First-principles data

According to SevenNet-0+D3(BJ) (machine-learned potential), AgGaCl3Br (space group P1) has a mean atomic volume of 28 Å3/atom.
At the LC-ωPBE level, Li$_{2}$SiS$_{3}$ (space group No. 9) shows a mean atomic volume of 19 Å3/atom.